Calculated properties

- Ca2TiPbO6 (space group Fm-3m): mBEEF unit-cell volume 521.7 Å³, number of formula units Z 4